## C6H12Li2O12S2 [#2]
r2SCAN+rVV10 results
energy above the ground-state hull: 104 meV atom⁻¹
atomization energy per atom: 4.48 eV atom⁻¹
crystal density: 1.96 g/cc

## silver bismuth zinc fluoride AgBiZnF6 [#163]
r2SCAN results
energy above the ground-state hull: 95 meV atom⁻¹
atomization energy per atom: 3.52 eV atom⁻¹
crystal density: 5.99 g/cc
formation enthalpy with spin-orbit coupling: -2.131 eV atom⁻¹

## RaGa(BO3)F2 [#176]
r2SCAN results
energy above the ground-state hull: 0.0 meV atom⁻¹
atomization energy per atom: 5.63 eV atom⁻¹
crystal density: 6.23 g/cc
formation enthalpy with spin-orbit coupling: -3.028 eV atom⁻¹

## Ba9Nb2O(CN2)N8 [#2]
r2SCAN results
energy above the ground-state hull: 0.0 meV atom⁻¹
atomization energy per atom: 5.13 eV atom⁻¹
crystal density: 5.58 g/cc

## Rb2Zn3PtF12 [R-3m]
r2SCAN results
energy above the ground-state hull: 55 meV atom⁻¹
atomization energy per atom: 3.67 eV atom⁻¹
crystal density: 4.59 g/cc
formation enthalpy with spin-orbit coupling: -2.444 eV atom⁻¹

## cesium thallium molybdenum fluoride Cs2TlMoF6 [#225]
r2SCAN+U results
energy above the ground-state hull: 0.0 meV atom⁻¹
crystal density: 5.40 g/cc
formation enthalpy with spin-orbit coupling: -2.759 eV atom⁻¹
lab value: density = 5.32 g/cm³ (elpasolite, powder)

## bismuth copper oxide Bi3CuO6 [#4]
r2SCAN+U results
energy above the ground-state hull: 114 meV atom⁻¹
crystal density: 8.61 g/cc
formation enthalpy with spin-orbit coupling: -0.975 eV atom⁻¹

## NaCmCl4 [#2]
r2SCAN+rVV10 results
energy above the ground-state hull: 23 meV atom⁻¹
atomization energy per atom: 4.20 eV atom⁻¹
crystal density: 4.51 g/cc
net magnetic moment: 0.00 μB per formula unit
formation enthalpy with spin-orbit coupling: -2.431 eV atom⁻¹

## Pb2AcFeO6 [R3]
r2SCAN+U results
energy above the ground-state hull: 163 meV atom⁻¹
crystal density: 8.61 g/cc
formation enthalpy with spin-orbit coupling: -1.807 eV atom⁻¹

## Cr-Ru-Ir-Al compound CrRuIrAl [#216]
r2SCAN results
energy above the ground-state hull: 0.0 meV atom⁻¹
atomization energy per atom: 5.72 eV atom⁻¹
crystal density: 11.58 g/cc
formation enthalpy with spin-orbit coupling: -0.586 eV atom⁻¹

## sodium terbium erbium oxide Na3TbEr2O6 [#12]
r2SCAN results
remark: 4f levels left out
energy above the ground-state hull: 10 meV atom⁻¹
crystal density: 6.71 g/cc

## Na2UBr6 [P-3m1]
r2SCAN+U results
energy above the ground-state hull: 10 meV atom⁻¹
crystal density: 4.26 g/cc

## Ba8PtZn2 [C2/m]
r2SCAN+rVV10 results
energy above the ground-state hull: 61 meV atom⁻¹
atomization energy per atom: 2.69 eV atom⁻¹
crystal density: 4.26 g/cc
formation enthalpy with spin-orbit coupling: -0.200 eV atom⁻¹

## ordered Hg0.5Cd0.5Se [#122]
r2SCAN+rVV10 results
energy above the ground-state hull: 17 meV atom⁻¹
atomization energy per atom: 2.34 eV atom⁻¹
crystal density: 6.82 g/cc
formation enthalpy with spin-orbit coupling: -0.478 eV atom⁻¹

## Cd3Te2Se [#9]
r2SCAN+rVV10 results
energy above the ground-state hull: 7 meV atom⁻¹
atomization energy per atom: 2.53 eV atom⁻¹
crystal density: 5.74 g/cc
formation enthalpy with spin-orbit coupling: -0.574 eV atom⁻¹

## cesium potassium plutonium oxide Cs2KPuO5 [#71]
r2SCAN results
energy above the ground-state hull: 9 meV atom⁻¹
atomization energy per atom: 4.41 eV atom⁻¹
crystal density: 5.58 g/cc
formation enthalpy with spin-orbit coupling: -2.295 eV atom⁻¹

## lithium protactinium plutonium oxide Li2PaPuO6 [#148]
r2SCAN results
energy above the ground-state hull: 63 meV atom⁻¹
atomization energy per atom: 6.06 eV atom⁻¹
crystal density: 7.57 g/cc
formation enthalpy with spin-orbit coupling: -3.124 eV atom⁻¹

## lithium calcium chromium oxide Li2CaCrO4 [#121]
r2SCAN+U results
energy above the ground-state hull: 40 meV atom⁻¹
crystal density: 3.27 g/cc

## Nd(HF)(BF4)2F [#11]
r2SCAN results
remark: 4f levels left out
energy above the ground-state hull: 0.0 meV atom⁻¹
crystal density: 3.52 g/cc

## cesium ytterbium chloride Cs2YbCl4 [#139]
r2SCAN+rVV10 results
energy above the ground-state hull: 6 meV atom⁻¹
atomization energy per atom: 3.82 eV atom⁻¹
crystal density: 3.97 g/cc
formation enthalpy with spin-orbit coupling: -2.515 eV atom⁻¹

## Y2PoO2 [#139]
r2SCAN results
energy above the ground-state hull: 0.0 meV atom⁻¹
atomization energy per atom: 6.36 eV atom⁻¹
crystal density: 7.01 g/cc
formation enthalpy with spin-orbit coupling: -3.101 eV atom⁻¹

## calcium tin bromide Ca5Sn3Br [#12]
r2SCAN results
energy above the ground-state hull: 5 meV atom⁻¹
atomization energy per atom: 3.41 eV atom⁻¹
crystal density: 3.94 g/cc
formation enthalpy with spin-orbit coupling: -1.014 eV atom⁻¹

## SrYInCl6 [P-31c]
r2SCAN+rVV10 results
energy above the ground-state hull: 60 meV atom⁻¹
atomization energy per atom: 4.22 eV atom⁻¹
crystal density: 2.89 g/cc

## LaSAt [#166]
r2SCAN+rVV10 results
energy above the ground-state hull: 0.0 meV atom⁻¹
crystal density: 5.81 g/cc
formation enthalpy with spin-orbit coupling: -2.032 eV atom⁻¹